With r²SCAN, we obtain for orthorhombic ScW2Re2B5 [Cmcm] a density of 13.38 g/cm³, a cohesive energy of 7.02 eV/atom and a states at Fermi level of 0.31 per eV per atom. With r²SCAN+rVV10, we obtain for rhombohedral Cs2LiScCl6 [R-3m] a formation energy of -2.47 eV/atom.